First-principles data

| formula | space group | case | method | remark | result |
|---|---|---|---|---|---|
| ZnAl2B28 | P1, #1 | p-type transport | HSE06+SOC | - | Seebeck coefficient at 600 K and a carrier concentration of 1e+18 cm⁻³ 661 μV/K; Seebeck coefficient at 600 K and a carrier concentration of 1e+19 cm⁻³ 463 μV/K; Seebeck coefficient at 600 K and a carrier concentration of 1e+20 cm⁻³ 268 μV/K; Seebeck coefficient at 600 K and a carrier concentration of 1e+21 cm⁻³ 93 μV/K |
| MgRhPdGa | F-43m, #216 | - | DFT-HSE06 | - | atomic volume 14.3 Å³ per atom |
| rock-salt BaO | - | C atom occupying an O lattice site (C_O), growth conditions giving the lowest defect formation energy | r²SCAN with HSE06 band edges | further charges may be stable | energy of formation for net charge 0 with the electron chemical potential at the VBM 3.22 eV; energy of formation for net charge -1 with the electron chemical potential at the VBM 5.99 eV |
| WPt | Pmma | on the lattice of TaPt | DFT-HSE06 | - | electronic density of states near the Fermi level (within about 0.2 eV) 0.463 states/eV per atom; average band velocity magnitude at EF 5.163 10⁵ m/s |
| Fe2PdS4 | P2/c | - | r²SCAN+rVV10 | - | magnetic moment per atom 0.00 μB/atom |
| 1T-Gd2CCl2 | - | - | r²SCAN+rVV10 | - | EFG Vzz (Gd) 1.56 ×10²¹ V/m²; electric field gradient asymmetry η at the gadolinium nucleus 0.25; Gd NQCC (absolute value) 47.9 MHz; highest NQR transition frequency for Gd 24.2 MHz; EFG Vzz (C) 0.102 ×10²¹ V/m²; electric field gradient asymmetry η at the carbon nucleus 0.16 |
| MgNi3Ga2 | P6_3/mmc, #194 | - | DFT-r2SCAN | - | bare conduction-electron plasma energy Ep 5.41 eV; smallest principal Drude plasma energy ħω_p 4.08 eV; lowest volume plasmon energy Ep 15.66 eV; plasmonic figure of merit −ε′/ε″ at 633 nm 0.57; solar absorptance at zero transmittance 38 %; visible light transmission (VLT) through a 10 nm film 33 % |
| Fe3CoMn2 | C2/m | -1.6% biaxial strain in the (001) plane | DFT-HSE06 | - | calculated band gap 0.00 eV |
| La3Sn7 | Cmmm, #65 | - | DFT-r2SCAN | - | shear modulus 30 GPa; E 77 GPa |
| Fr2RbVF6 | R-3m, #166 | - | r²SCAN+U | - | formation energy relative to the convex hull 0.0 meV per atom; volumetric mass density 5.73 g/cm3; E_form (SOC) -3.145 eV/atom |
| MgAl2GeN4 | Pmn2_1, #31 | - | DFT-r2SCAN | - | volumetric mass density 3.89 g/cm3; energy relative to competing phases 5 meV per atom; crystal binding energy relative to isolated atoms 5.17 eV/atom |
| La2RuCu | Fm-3m | - | DFT-r2SCAN | - | free-carrier plasma frequency 4.72 eV; Fermi velocity vF (rms) 5.57 ×10⁵ m/s; electrical resistivity times electron MFP 12.6 ×10⁻¹⁶ Ω m² |
| Pd2Si | P-62m | - | r²SCAN+SOC | The undoped crystal's own electrons and holes change the coefficient by 10 μV/K or more up to 10²¹ per cm³ at 300 K, up to 10²¹ at 600 K and up to 10²¹ at 900 K, and the second set's often at heavier doping and lower temperature too. Those values hang on the overlap, and on giving electrons and holes the same relaxation time. HSE06 gives these bands no gap | intrinsic electrical conductivity in the a direction divided by the relaxation time at 300 K 350 ×10¹⁸ per Ω m s; intrinsic electrical conductivity in the a direction divided by the relaxation time at 600 K 350 ×10¹⁸ per Ω m s; intrinsic electrical conductivity in the a direction divided by the relaxation time at 900 K 350 ×10¹⁸ per Ω m s; σcc/τ at zero doping and T = 300 K 490 ×10¹⁸ per Ω m s; σcc/τ at zero doping and T = 600 K 490 ×10¹⁸ per Ω m s; σcc/τ at zero doping and T = 900 K 480 ×10¹⁸ per Ω m s |
| CrTe2 | Cmce, #64 | - | r²SCAN+rVV10 | - | Bader volume averaged over Cr sites 11.9 Å3; Bader volume averaged over Te sites 33.9 Å3 |
| YCrSnO6 | Cc, #9 | - | r²SCAN+U | - | mean local plus induced spin moment per Cr atom 1 μB |
| Sr2Mg15Zn2 | R-3m, #166 | - | DFT-r2SCAN | - | EFG Vzz (Sr) 0.51 ×10²¹ V/m²; electric field gradient asymmetry η at the strontium nucleus 0.00; Sr NQCC (absolute value) 3.75 MHz; highest NQR transition frequency for Sr 0.625 MHz; EFG Vzz (Zn) -1.20 ×10²¹ V/m²; electric field gradient asymmetry η at the zinc nucleus 0.00 |